Simulation summary

* cubic ordered Ga$_{0.875}$Al$_{0.125}$P [F$\bar{4}$3m, No. 216], silicon on the phosphorus site: the study of a defect (r2SCAN, against HSE06's band edges) defect formation energy at mid-gap under the most favorable growth conditions 0.48 eV, defect formation energy E$_{f}$ (most stable site, E$_{F}$ at mid-gap, growth conditions favoring the defect) 0.48 eV
* orthorhombic ordered GeSe$_{0.75}$S$_{0.25}$ [Pmn2$_{1}$, No. 31], nitrogen on the sulfur site: the study of a defect (r2SCAN, against HSE06's band edges) defect formation energy at mid-gap under the most favorable growth conditions 1.54 eV
* triclinic Mo$_{4}$Cs$_{2}$O$_{13}$ [P$\bar{1}$, No. 2], oxygen vacancy defect: the study of a defect (r2SCAN+rVV10, against HSE06's band edges, with one trapped carrier's self-interaction removed) defect formation energy at mid-gap under the most favorable growth conditions -0.13 eV
* monoclinic Al$_{2}$InAs$_{3}$ [Cc, No. 9], copper on the indium site: the study of a defect (r2SCAN+rVV10, against HSE06's band edges, with one trapped carrier's self-interaction removed) defect formation energy at mid-gap under the most favorable growth conditions 0.99 eV, defect formation energy E$_{f}$ (most stable site, E$_{F}$ at mid-gap, growth conditions favoring the defect) 0.99 eV